When K3Np3HfS8 in R-3m is calculated with r²SCAN+rVV10 shifted to the HSE06 gap, the RI (long-wavelength limit) is 2.52, the optical dielectric constant is 6.33, the refractive index at a wavelength of 589 nm is 2.84, the long-wavelength refractive-index anisotropy is 0.580, the optical anisotropy Δn (589 nm) is 0.925 and the optical absorption edge at 1 μm⁻¹ (direct transitions only) is 1.12 eV.

We ran PBEsol on V3PdN in Pm-3m and found that its polycrystalline Poisson's ratio ν (Hill average) is 0.301, its polycrystalline longitudinal elastic wave velocity vl is 7.271 km s⁻¹, its shear sound speed (polycrystalline) is 3.877 km s⁻¹ and its Debye temperature ΘD from the average sound velocity is 566.6 K.

We ran r²SCAN with spin–orbit coupling on electrons in BaSi2O5 in C2/c and found that its absolute Seebeck coefficient S(T = 300 K) at doping level N = 1e+18 cm⁻³ is -400 μV/K and its absolute Seebeck coefficient S(T = 300 K) at doping level N = 1e+19 cm⁻³ is -209 μV/K.

When Pd7Sn4 in P3121 is calculated with r²SCAN, the density is 10.58 g/cm^3, the energy relative to competing phases is 16 meV per atom, the atomization energy per atom is 4.30 eV atom⁻¹ and the density of states at the Fermi energy is 0.38 per eV per atom.

We ran MACE-MPA-0+D3(BJ) (machine-learned potential) on ordered AlSe0.5S0.5 in P3m1 and found that its lowest ω_opt(Γ) (< 0 if imaginary) is 22.27 cm⁻¹.

When a Ga antisite on the Zn site in ZnGa2S4 in P-42m (in the growth regime where the defect forms most readily) is calculated with r²SCAN with HSE06 band edges (remark: further charges may be stable), the charge-state +1 formation energy (EF at the VB maximum) is -1.84 eV and the charge-state -1 formation energy (EF at the VB maximum) is 4.42 eV.

We ran r²SCAN on LiHfNiGa in F-43m and found that its ΔEf is -0.51 eV atom⁻¹.

When La6GeAs3Cl2 in C2/m is calculated with r²SCAN+rVV10, the Cl 3p orbital occupancy per atom is 5.3 and the occupied Cl 3p band center relative to the Fermi level is -6.83 eV.

We ran r²SCAN+U+rVV10 on CsNiI3 in P6_3/mmc and found that its ab-plane effective electron mass is 3.4 m0 and its electron effective mass along c is 11 m0.

When Ag on Zn's site next to Ga on Zn's site in wurtzite ZnO in P63mc is calculated with HSE06, the binding energy for Ag_Zn^{0} + Ga_Zn^{+} → (Ag_Zn-Ga_Zn)^{+} (> 0 is attractive) is 0.19 eV and the binding energy for Ag_Zn^{-} + Ga_Zn^{+} → (Ag_Zn-Ga_Zn)^{0} (> 0 is attractive) is 0.56 eV.

We ran r²SCAN shifted to the HSE06 gap with spin–orbit coupling on ordered W0.5Mo0.5Te1.5Se0.5 in P3m1 and found that its calculated absorption onset energy minus bandgap is 0.78 eV, its optical absorption edge at 10 μm⁻¹ (direct transitions only) is 1.66 eV, its coefficient of direct absorption for 589 nm light is 29 per μm and its ideal solar cell efficiency η (thickness L = 0.5 μm, direct absorption) is 5.7 %.

When In6Ga3Sn in R32 is calculated with r²SCAN, the In 5s orbital occupancy per atom is 1.3, the occupied In 5s band center relative to the Fermi level is -4.71 eV, the In 5p orbital occupancy per atom is 1.6, the occupied In 5p band center relative to the Fermi level is -3.79 eV, the Ga 4s orbital occupancy per atom is 1.2 and the occupied Ga 4s band center relative to the Fermi level is -5.79 eV.